Simulation summary

NbSi2 in Fm-3m by PBE+rVV10L => unit cell volume (12 atoms) 220.4 Å³